Simulation summary

| Crystal | Space group | System | Functional | Tr(κph)/3 at room temperature from the phonon Boltzmann equation at the r2SCAN level, with one atomic species assigned a different mass [W/mK] | Largest eigenvalue of κ_lat (r2SCAN, phonon BTE, T = 300 K, one element's mass altered) [W/mK] | Lowest directional κL at room temperature (r2SCAN, phonon BTE, mass of one element altered) [W/mK] | Ratio of maximum to minimum directional lattice thermal conductivity at room temperature from the Boltzmann transport equation with r2SCAN and an altered atomic mass for one element | Isotopically pure average lattice thermal conductivity at room temperature (r2SCAN, BTE, one element's mass changed) [W/mK] | Average frequency-normalised phonon broadening at room temperature from Boltzmann transport in r2SCAN with a modified mass for one element [%] |
|---|---|---|---|---|---|---|---|---|---|
| In2AlSb3 | I-4m2 | temperature: 300, mass of: Al, mass: 62.0 | Boltzmann equation in r2SCAN+rVV10, with Al's mass set to 62 | 11.38 | 12.97 | 8.19 | 1.58 | 11.43 | 0.80 |
| K2CdZnP2 | Pmm2 | temperature: 300, mass of: P, mass: 10.0 | Boltzmann equation in r2SCAN+rVV10, with P's mass set to 10 | 2.69 | 3.68 | 1.26 | 2.91 | 2.72 | 2.54 |
| BaCaMgSb2 | Cmc21 | temperature: 300, mass of: Sb, mass: 74.9 | Boltzmann equation in r2SCAN+rVV10, with Sb's mass set to 74.9 | 2.04 | 2.55 | 1.77 | 1.43 | 2.06 | 1.46 |
| LiAlSe2 | P-4m2 | temperature: 300, mass of: Li, mass: 24.3 | Boltzmann equation in r2SCAN+rVV10, with Li's mass set to 24.3 | 15.32 | 18.91 | 8.13 | 2.33 | 16.22 | 0.80 |